Simulation summary

Zn2Ga6Al3 (#166)
functional: r2SCAN
energy above hull: 103 meV/atom
cohesive energy: 2.69 eV/atom
states at Fermi level: 0.32 per eV per atom
unenhanced Sommerfeld coefficient: 8.4 mJ/(mol K²)
density: 5.70 g/cm³

glassy Si0.67H0.25C0.08 (2.216 g/cm3)
functional: r²SCAN+rVV10
remark: a learned potential made the glass; the alloy has partly unmixed
vibrational entropy at 300 K: 1.96 k_B per atom
zero-point energy: 116 meV/atom

Lu3C2H (#71)
functional: r2SCAN
energy above hull: 0.0 meV/atom
cohesive energy: 5.72 eV/atom
states at Fermi level: 0.03 per eV per atom
unenhanced Sommerfeld coefficient: 0.42 mJ/(mol K²)
density: 10.23 g/cm³

Sc4CS (#74)
functional: r2SCAN
energy above hull: 51 meV/atom
cohesive energy: 5.44 eV/atom
states at Fermi level: 0.63 per eV per atom
unenhanced Sommerfeld coefficient: 8.94 mJ/(mol K²)
density: 3.19 g/cm³

Ca3Cu2Sn4 (#12)
functional: r2SCAN
energy above hull: 11 meV/atom
cohesive energy: 3.52 eV/atom
states at Fermi level: 0.35 per eV per atom
unenhanced Sommerfeld coefficient: 7.47 mJ/(mol K²)
density: 5.45 g/cm³
formation energy with spin-orbit coupling: -0.513 eV/atom

Fe (#225), at 5 gigapascals
functional: LDA
remark: doubtful
mean linear thermal expansion coefficient at 300 K: 7.828 10⁻⁶/K
mean Grüneisen parameter at 300 K: 2.092
heat capacity at constant pressure at 300 K: 23.88 J/(mol K)
entropy at 298.15 K: 25.02 J/(mol K)
measured: Fe (Im-3m) at ambient pressure: standard entropy 27.78 J/(mol K) (298.15 K); Fe (bcc, Im-3m) at ambient pressure: linear thermal expansion coefficient 12.3 10⁻⁶/K (293 to 473 K), Grüneisen parameter 1.6 (298 K, from expansion, compressibility and heat capacity); Fe (α, bcc, Im-3m) at ambient pressure: heat capacity 25 J/(mol K) (298 K)

Pd2Cu4Au5 (P-1)
functional: r2SCAN
energy above hull: 32 meV/atom
cohesive energy: 3.79 eV/atom
states at Fermi level: 0.28 per eV per atom
unenhanced Sommerfeld coefficient: 7.3 mJ/(mol K²)
density: 14.64 g/cm³
formation energy with spin-orbit coupling: -0.084 eV/atom

MnFe2B4 (Immm)
functional: PBEsol+DMFT
electronic heat capacity coefficient γ: 64.022 mJ/(mol K²)

SrPdCuAs2 (#119)
functional: r2SCAN
energy above hull: 12 meV/atom
cohesive energy: 3.83 eV/atom
states at Fermi level: 0.26 per eV per atom
unenhanced Sommerfeld coefficient: 3.10 mJ/(mol K²)
density: 7.00 g/cm³

RuIr2Co (#123), (110) face, 5.7 Å slab
functional: PBEsol+DMFT
electronic heat capacity coefficient γ: 21.100 mJ/(mol K²)

CuAuSn3 (#2)
functional: r2SCAN
energy above hull: 119 meV/atom
cohesive energy: 3.36 eV/atom
states at Fermi level: 0.41 per eV per atom
unenhanced Sommerfeld coefficient: 4.85 mJ/(mol K²)
density: 9.45 g/cm³
formation energy with spin-orbit coupling: 0.059 eV/atom

NbTe2 (#160)
functional: PBEsol+DMFT
electronic heat capacity coefficient γ: 8.931 mJ/(mol K²)
measured: NbTe2 (C2/m): Sommerfeld coefficient 3 mJ/(mol K²)

LaRuC2 (#63), shear strain of +4.5% between the [001] and [100] directions
functional: PBEsol+DMFT
electronic heat capacity coefficient γ: 5.812 mJ/(mol K²)

Ca2CuZn4Si3 (#115)
functional: r2SCAN
energy above hull: 61 meV/atom
cohesive energy: 3.12 eV/atom
states at Fermi level: 0.24 per eV per atom
unenhanced Sommerfeld coefficient: 5.7 mJ/(mol K²)
density: 4.67 g/cm³

LaAtBr (Cmcm)
functional: r²SCAN+rVV10
energy above hull: 32 meV/atom
states at Fermi level: 0.34 per eV per atom
unenhanced Sommerfeld coefficient: 2.40 mJ/(mol K²)
density: 6.69 g/cm³
formation energy with spin-orbit coupling: -1.636 eV/atom

Cr23C6 (#225)
functional: r2SCAN
energy above hull: 95 meV/atom
cohesive energy: 4.25 eV/atom
states at Fermi level: 0.51 per eV per atom
unenhanced Sommerfeld coefficient: 34.8 mJ/(mol K²)
density: 6.85 g/cm³
measured: cohesive energy 5.02 eV per atom (cubic, atomization energy from thermochemical data at 298 K), density 6.954 g/cm³ (D8_4, calculated from X-ray cell)

Fe9Co7 (#221)
functional: r²SCAN, quasi-harmonic to first order, at constant pressure, with the electrons' part, if any
heat capacity at constant pressure at 300 K by r2SCAN: 365 J/(mol K)

V4N (#221)
functional: PBEsol+DMFT
electronic heat capacity coefficient γ: 20.395 mJ/(mol K²)

CrFeIr2 (#25)
functional: PBEsol+DMFT
electronic heat capacity coefficient γ: 10.884 mJ/(mol K²)

Nb12IrPt3 (Pmmm)
functional: r2SCAN
energy above hull: 0.0 meV/atom
cohesive energy: 6.80 eV/atom
states at Fermi level: 1.07 per eV per atom
unenhanced Sommerfeld coefficient: 40.3 mJ/(mol K²)
density: 11.4 g/cm³
formation energy with spin-orbit coupling: -0.477 eV/atom

BaCuAl2 (#160)
functional: r2SCAN
energy above hull: 69 meV/atom
cohesive energy: 3.53 eV/atom
states at Fermi level: 0.55 per eV per atom
unenhanced Sommerfeld coefficient: 5.20 mJ/(mol K²)
density: 4.24 g/cm³

CsNiBr3 (#194)
functional: r²SCAN+U+rVV10
vibrational entropy (50 K): 44.0 J/(mol K)
vibrational entropy (100 K): 103.0 J/(mol K)
vibrational entropy (200 K): 180.0 J/(mol K)
vibrational entropy (298 K): 227.5 J/(mol K)
vibrational entropy (600 K): 313.5 J/(mol K)
vibrational entropy (1000 K): 377.0 J/(mol K)

V12GaAs3 (#47)
functional: r2SCAN
energy above hull: 13 meV/atom
cohesive energy: 4.67 eV/atom
states at Fermi level: 1.01 per eV per atom
unenhanced Sommerfeld coefficient: 38.1 mJ/(mol K²)
density: 7.15 g/cm³

Ba4Co6F19 (#5)
functional: r²SCAN+U
isochoric heat capacity (50 K): 139 J/(mol K)
isochoric heat capacity (100 K): 351 J/(mol K)
isochoric heat capacity (200 K): 568 J/(mol K)
isochoric heat capacity (298 K): 644 J/(mol K)
isochoric heat capacity (600 K): 702 J/(mol K)
isochoric heat capacity (1000 K): 716 J/(mol K)

Sr2AuN (#63)
functional: r2SCAN
vibrational entropy (50 K): 30.4 J/(mol K)
vibrational entropy (100 K): 68.8 J/(mol K)
vibrational entropy (200 K): 123.6 J/(mol K)
vibrational entropy (298 K): 159.6 J/(mol K)
vibrational entropy (600 K): 227.2 J/(mol K)
vibrational entropy (1000 K): 277.6 J/(mol K)

ZrV6P4 (#187)
functional: r2SCAN
energy above hull: 48 meV/atom
cohesive energy: 5.25 eV/atom
states at Fermi level: 0.52 per eV per atom
unenhanced Sommerfeld coefficient: 13.4 mJ/(mol K²)
density: 5.77 g/cm³

LuFe2Si2 (I4/mmm), (100) surface, 5.8 Å film
functional: PBEsol+DMFT
electronic heat capacity coefficient γ: 31.895 mJ/(mol K²)

Li2O2 (#12), element: Li
functional: harmonic phonons in HSE06 (as a correction to r²SCAN's)
ratio of the lowest phonon gap's upper edge to its lower (1 if there is no gap) by HSE06: 1.34
zero-point energy by HSE06: 77.0 meV per atom
vibrational entropy at 298 K by HSE06: 59.2 J/(mol K)
harmonic heat capacity at 298 K by HSE06: 72.0 J/(mol K)
mean frequency of Li's vibrations by HSE06: 425 cm⁻¹
mean force constant of Li by HSE06: 80 N/m
measured: Li2O2 (hexagonal, P63/mmc): standard entropy 13.5 cal/(mol K), heat capacity 16.9 cal/(mol K) (298 K)

ordered Cd0.8Zn0.2O (#160)
functional: r2SCAN
vibrational entropy (50 K): 8.8 J/(mol K)
vibrational entropy (100 K): 21.2 J/(mol K)
vibrational entropy (200 K): 41.4 J/(mol K)
vibrational entropy (298 K): 57.0 J/(mol K)
vibrational entropy (600 K): 88.8 J/(mol K)
vibrational entropy (1000 K): 113.4 J/(mol K)

FeNiRh2Pt (#11)
functional: r2SCAN
energy above hull: 66 meV/atom
cohesive energy: 5.30 eV/atom
states at Fermi level: 0.70 per eV per atom
unenhanced Sommerfeld coefficient: 8.25 mJ/(mol K²)
density: 12.86 g/cm³
formation energy with spin-orbit coupling: -0.115 eV/atom

Mg2IrSi2 (#127)
functional: r2SCAN
energy above hull: 9 meV/atom
cohesive energy: 4.48 eV/atom
states at Fermi level: 0.13 per eV per atom
unenhanced Sommerfeld coefficient: 1.60 mJ/(mol K²)
density: 6.14 g/cm³
formation energy with spin-orbit coupling: -0.499 eV/atom

ScZr2P (#63)
functional: r2SCAN
energy above hull: 35 meV/atom
cohesive energy: 5.59 eV/atom
states at Fermi level: 0.53 per eV per atom
unenhanced Sommerfeld coefficient: 5.04 mJ/(mol K²)
density: 5.30 g/cm³